Simulation summary

formula & symmetry & case & method & remark & ΔE$_f$ [eV per atom] & expt. \\
\hline
epsilon-Cu$_3$Sn & Cmcm & - & optB86b-vdW & - & 0.0 & Cu3Sn (orthorhombic Cu3Ti type, Pmmn): formation enthalpy = -32.8 kJ/mol \\
Ti$_2$Cu$_3$Ag$_3$ & P2$_1$/m & (2,2) superlattice & LDA & doubtful: it includes the strain energy of another functional's geometry & 0.0 & - \\
LiLaAg2P2 & P-3m1 & - & HSE & - & -0.8 & - \\
rocksalt BaO & Fm$\bar{3}$m & - & LAK & - & -2.7 & formation enthalpy = -554 kJ/mol (298 K) \\
AlIrF$_6$ & R$\bar{3}$ & - & r²SCAN & - & -2.7 & - \\
Y$_2$NO & R$\bar{3}$m & - & HSE & - & -2.5 & - \\
Sr3AgZn3 & C2/m & - & r²SCAN & - & -0.2 & - \\
ThTe2 & P4212 & - & r²SCAN+rVV10 & - & -1.4 & - \\
Nb$_6$FeAl & Pm$\bar{3}$ & - & r²SCAN & - & -0.1 & - \\
CsKGaCl$_5$ & Imm2 & - & r²SCAN & - & -1.8 & - \\
Ca$_2$CoPt$_3$ & R$\bar{3}$m & - & r²SCAN & not the ground state & -0.8 & - \\
Pb$_3$Zn$_2$Se$_2$Te$_3$ & R3m & - & r²SCAN & - & -0.4 & - \\
NaIrS$_2$ & P$\bar{3}$m1 & - & GAM & - & -0.5 & - \\
Fe$_2$Pd$_6$CuAg & Cm & - & r²SCAN & - & -0.1 & - \\
Sc4SiTe3 & P2/c & - & r²SCAN+rVV10 & - & -1.3 & - \\
ZrV$_6$Sn$_4$ & R$\bar{3}$m & - & r²SCAN & - & -0.2 & - \\
Ag3TeSe4 & C2/m & - & r²SCAN & - & -0.1 & - \\
MgNi$_6$As$_4$ & P$\bar{6}$m2 & - & LDA & doubtful: it includes the strain energy of another functional's geometry & -0.3 & - \\
Sc2Ni2Zn & P4/m & - & r²SCAN & - & -0.4 & - \\
Hf$_3$NbC$_4$ & P6$_3$/mmc & - & GGA-PBEsol & - & -0.9 & - \\
beta-SrGeP$_2$O$_8$ & - & - & mBEEF & - & -2.7 & - \\
Y$_5$CS$_5$ & C2/m & - & r²SCAN & - & -2.1 & - \\
FrNiP3O9 & R32 & - & r²SCAN+U & - & -2.3 & - \\
Cu3AlIn2Se6 & C2 & - & HSE06+D3(BJ) & - & -0.5 & - \\
SrAu$_2$Ga$_2$ & P4/nmm & - & r²SCAN & - & -0.6 & - \\
TbMnO$_4$ & I4$_1$/amd & - & r²SCAN+U & - & -2.5 & - \\
C$_7$H$_{14}$Cl$_2$O$_3$ & Pmn2$_1$ & - & r²SCAN+rVV10 & - & -0.4 & - \\
Ge4 Nd1 O12 Sr3 & Im-3m & - & r²SCAN+rVV10 & - & -2.6 & - \\
Mg3Sb2As4 & C2/m & - & r²SCAN+rVV10 & - & -0.2 & - \\
Rb2CuCl4 & Cmce & - & r²SCAN+rVV10 & - & -1.7 & - \\
SrRh$_6$Sb$_4$ & P$\bar{6}$m2 & - & r²SCAN & - & -0.6 & - \\
KHCO$_3$ & P$\bar{1}$ & - & MACE-MPA-0 (machine-learned potential) & - & -1.7 & - \\